Calculated properties

crystal & symmetry & method & ħω_p [eV] & √⟨v_F²⟩ [×10⁵ m/s] & ρλ [×10⁻¹⁶ Ω m²] & lowest plasma frequency ωp [eV] & ωp,max [eV] & product of bulk resistivity and mean free path (ρ0λ) along the optimal axis [×10⁻¹⁶ Ω m²] \\
\hline
TiAg2 & P4/nmm & DFT (r2SCAN) & 4.94 & 5.40 & 13.2 & 4.49 & 5.14 & 12.8 \\
Zr8C3N2 & C2/m & DFT (r2SCAN) & 2.73 & 3.57 & 24.9 & 1.91 & 3.30 & 17.7 \\
Mg2ScHf3N6 & C2/m & DFT (r2SCAN) & 4.01 & 7.81 & 24.6 & 3.43 & 4.40 & 21.1 \\
Ca2MnRh4Sb3 & P-4m2 & DFT (r2SCAN) & 2.36 & 2.92 & 28.2 & 1.36 & 2.72 & 21.2 \\
SrLaAgSi3 & Fmmm & DFT (r2SCAN) & 2.84 & 3.91 & 25.7 & 2.07 & 3.26 & 19.6 \\
Ni2PdTe2 & C2/c & DFT (r2SCAN) & 4.24 & 4.46 & 12.7 & 3.09 & 4.97 & 9.18 \\
CaZn2Sn2 & P4/nmm & DFT (r2SCAN) & 4.75 & 10.1 & 24.1 & 1.58 & 5.70 & 17.0 \\
SnAs3 & R-3m & DFT (r2SCAN) & 3.94 & 8.04 & 26.5 & 3.64 & 4.47 & 20.8 \\
BaPtAl3 & I4mm & DFT (r2SCAN) & 4.75 & 6.27 & 14.3 & 4.05 & 5.06 & 12.3 \\
La12Cu5Bi & Immm & DFT (r2SCAN) & 1.69 & 2.00 & 36.9 & 1.65 & 1.75 & 35.8 \\
NiPd5P & P4/mmm & DFT (r2SCAN) & 3.34 & 4.21 & 20.3 & 3.33 & 3.34 & 19.9 \\
Ni2MnIn & I4/mmm & DFT (r2SCAN) & 6.68 & 7.66 & 9.44 & 6.18 & 7.59 & 6.40 \\